Calculated properties

Crystal; Symmetry; Case; Theory; Remark; Result
triclinic CaSi2O5; -; p-type carriers; r2SCAN with spin–orbit coupling; -; "S at carrier concentration 1e+18 cm⁻³ and T = 600 K 739 uV/K; S at carrier concentration 1e+19 cm⁻³ and T = 600 K 540 uV/K; S at carrier concentration 1e+20 cm⁻³ and T = 600 K 342 uV/K; S at carrier concentration 1e+21 cm⁻³ and T = 600 K 144 uV/K"
Cr2 Mn1 Se6; #12; at 300 K; r2SCAN+rVV10; -; "κ-weighted median phonon group velocity for transport along the least conductive direction 0.96 km/s; median τ of heat-carrying phonons along the direction of lowest κ 28 ps"
MgRuGe; Pnma; -; r2SCAN meta-GGA; -; electronic density of states at the Fermi level N(E_F) 0.41 per eV per atom
Ag3 Au3 In5 Sn1; #156; -; DFT (PBEsol); -; V/N 22.1 A^3/atom
Mg2 S3 Zn1; #36; temperature: 300; r2SCAN+rVV10; -; "κ_L along the highest-κ direction at 300 K (r2SCAN, BTE) 15.63 W/(m·K); directionally averaged lattice thermal conductivity κ_l at 300 K for a monoisotopic composition (Peierls–Boltzmann equation, r2SCAN) 14.37 W/(m·K); r2SCAN BTE 4ph share of heat-carrying phonon scattering at T = 300 K 10.0 %; MFP below which phonons contribute 50% of κ_lat at 300 K (r²SCAN, BTE) 97.7 nm; a-axis lattice thermal conductivity at 300 K (r2SCAN, phonon BTE) 12.42 W/(m·K); lattice thermal cond. κ_latt ∥ b (T = 300 K, r2SCAN, Boltzmann eq.) 13.38 W/(m·K)"
Ge2 La1 Ru1; #11; -; r2SCAN meta-GGA; -; E_f -0.75 eV/atom
Ag2 Ca1; #191; -; r2SCAN meta-GGA; -; Debye temperature derived from elastic moduli 196.9 K
Fe6 P4 Zn1; #38; -; r2SCAN meta-GGA; -; Zn atomic magnetic moment μ(Zn) 0.03 μB
Al1 Ga1 Te4 Zn1; #82; -; r2SCAN and r2SCAN+rVV10; signs depend on the cell's orientation; "ionic contribution to the electro-optic coefficient r63 -0.19 pm/V; ionic contribution to the electro-optic coefficient r41 -0.12 pm/V; ionic contribution to the electro-optic coefficient r51 0.05 pm/V; ionic contribution to the electro-optic coefficient r13 -0.01 pm/V"
F6 Sn1 Zn1; #148; Al atom occupying a Zn lattice site, in the growth that favours it most; r2SCAN with HSE06 band edges; further charges may be stable; "defect formation energy at the valence band maximum (q = +1) -4.29 eV; defect formation energy at the valence band maximum (q = -1) 7.66 eV"
O4 Ti1 Zn2; #227; -; r2SCAN meta-GGA; -; "vibrational frequency with the highest IR intensity 610 cm-1; intensity of the strongest IR band 3989 km/mol; sum of infrared (IR) band intensities 6116 km/mol; highest infrared-active longitudinal optical mode frequency 783 cm-1"
hexagonal antiperovskite Ba3SbN; -; neutral Ba vacancy, Ba-rich; r2SCAN+rVV10; -; variation of the total magnetic moment 0.0 μB